{"formula": "monoclinic Ac3Si2S8I", "sg": "C2/c", "case": "Si-on-S antisite defect, site 8f at 0.22 0.43 0.41, in the growth that favours it most", "xc": "r²SCAN+rVV10 with HSE06 band edges", "remark": "further charges may be stable", "formation energy with Fermi level at valence band top (charge +4) [eV]": -1.58, "formation energy with Fermi level at valence band top (charge +3) [eV]": -0.36, "formation energy with Fermi level at valence band top (charge +2) [eV]": 0.58, "formation energy with Fermi level at valence band top (charge +1) [eV]": 1.92, "formation energy with Fermi level at valence band top (charge 0) [eV]": 3.49, "formation energy with Fermi level at valence band top (charge -1) [eV]": 5.64}
{"formula": "hexagonal AgLa3SiS7", "sg": "P63", "case": "Si-on-S antisite defect, site 6c at 0.09 0.26 0.52, in the growth that favours it most", "xc": "r²SCAN with HSE06 band edges", "remark": "further charges may be stable", "formation energy with Fermi level in mid gap [eV]": 2.99}
{"formula": "monoclinic Ti4C3", "sg": "C2/m", "xc": "r²SCAN", "formation energy [eV/atom]": -0.83}
{"formula": "orthorhombic ZnPt6Ni5", "sg": "Immm", "xc": "r²SCAN", "formation energy [eV/atom]": -0.21}
{"formula": "monoclinic antimony phosphate (SbPO4)", "sg": "P21/m", "xc": "r²SCAN+rVV10", "hole density of states mass [m_e]": 1.7, "effective density of valence states at 300 K [per cm³]": 5.7e+19, "distance to the next valence band [eV]": 0.00}
{"formula": "Y2FeZnC", "sg": "P4/mmm", "xc": "r²SCAN", "field gradient Vzz (Y) [×10²¹ V/m²]": -16.8, "field gradient's asymmetry (Y)": 0.26, "field gradient Vzz (Fe) [×10²¹ V/m²]": -11.7, "field gradient's asymmetry (Fe)": 0.00, "field gradient Vzz (Zn) [×10²¹ V/m²]": -0.74, "field gradient's asymmetry (Zn)": 0.00}
{"formula": "tetragonal AlZnLiAs2", "sg": "P-4m2", "xc": "HSEsol", "net magnetic moment [μB/atom]": 0.00}
{"formula": "SrZnAs0.733Sb0.267F", "sg": "P4/nmm", "case": "random alloy", "xc": "HSE", "calculated band gap with spin-orbit coupling [eV]": 1.11, "calculated gap bowing [eV]": 0.13}
{"formula": "1L-MoSSe (Se side down) contacted by Mo(100)", "xc": "r²SCAN+rVV10 with HSE06 band edges", "remark": "the sheet didn't stay whole; this method failed a lab check: a barrier's change between two contacts, against spectra", "electron barrier [eV]": 0.912, "hole barrier [eV]": 1.04}
{"formula": "CsCl-type InY(100) surface", "case": "outermost layer Y, subsurface In and, on the other side, outermost layer In, subsurface Y", "xc": "r²SCAN", "mean surface energy [J/m²]": 1.23, "mean tensile surface stress averaged over directions [N/m]": 0.8}
{"formula": "cubic cesium hexachlororuthenate(IV) (Cs2RuCl6)", "sg": "Fm-3m", "xc": "r²SCAN+rVV10 and HSE06", "static dielectric constant": 5.1}
{"formula": "orthorhombic ScGd3O6", "sg": "Cmc21", "xc": "r²SCAN", "remark": "without LO-TO splitting", "highest zone-center phonon frequency [cm-1]": 642}
{"formula": "ZnGe(As1−xPx)2 (x = 0.25)", "sg": "I-42d", "case": "disordered solid solution", "xc": "HSE", "gaps to the conduction edge at other points (zone-boundary point k = (0.5, 0.5, 0)) [eV]": 1.46, "gaps to the conduction edge at other points (near k = (0.14, 0, 1)) [eV]": 1.57}
{"formula": "CsCl-type IrZr(110) surface", "case": "outermost layer IrZr, subsurface IrZr", "xc": "r²SCAN", "tensile surface stress averaged over directions [N/m]": 3.7}
{"formula": "orthorhombic Cd2MgSe3", "sg": "Imm2", "xc": "HSE", "volume [Å³/atom]": 28.1}
{"formula": "monoclinic HfCu2Se3", "sg": "C2/m", "case": "Mg at the Cu position, site 4i at 0.04 0 0.16", "xc": "HSE", "transition level above valence band (+1/0) [eV]": 1.21, "transition level below conduction band (+1/0) [eV]": 0.06}
{"formula": "dimorphite (tetraarsenic trisulfide)", "xc": "r²SCAN+rVV10", "density [g/cm³]": 3.60, "energy above competing phases [meV/atom]": 14, "cohesive energy [eV/atom]": 3.19, "lab value": "density 3.6 g/cm³ (dimorphite (II), synthetic)"}
{"formula": "BaYAuSe3", "sg": "Cmcm", "xc": "HSE06+SOC", "undoped conductivity over relaxation time (a, 900 K) [×10¹⁸ per Ω m s]": 7e-05, "undoped conductivity over relaxation time (b, 900 K) [×10¹⁸ per Ω m s]": 2.1e-05, "undoped conductivity over relaxation time (c, 900 K) [×10¹⁸ per Ω m s]": 2.9e-05}
{"formula": "rhombohedral ordered Cd0.8Zn0.2S", "sg": "R3m", "xc": "r²SCAN", "rms displacement at 298 K (Cd, c) [Å]": 0.133, "rms displacement at 298 K (Cd, perpendicular to c) [Å]": 0.135, "rms displacement at 298 K (Zn, c) [Å]": 0.116, "rms displacement at 298 K (Zn, perpendicular to c) [Å]": 0.125, "rms displacement at 298 K (S, c) [Å]": 0.116, "rms displacement at 298 K (S, perpendicular to c) [Å]": 0.118}
{"formula": "trigonal VYKBr6", "sg": "P-31c", "xc": "r²SCAN+U+rVV10", "mean electron effective mass [m_e]": 9.20}
{"formula": "L12 IrMn3", "sg": "Pm-3m", "case": "dilute-limit Cu incorporation", "xc": "r²SCAN", "remark": "it replaces Ir; with a chemical potential of -1.45 eV for the replaced atom", "heat of solution from its element [eV]": 0.00}
{"formula": "hexagonal lanthanum fluoride selenide (LaSeF)", "sg": "P-6m2", "xc": "r²SCAN+SOC", "undoped Seebeck coefficient (900 K) [μV/K]": -412}
{"formula": "tetragonal ordered LaPt2Sn0.5Ge1.5", "sg": "P-4m2", "xc": "r²SCAN", "states at the Fermi level [per eV per atom]": 0.60}
{"formula": "tavorite-type iron fluorosulfate", "sg": "C2/c", "case": "at 300 K", "xc": "r²SCAN+U", "frequency below which heat is carried (50%) [cm-1]": 65}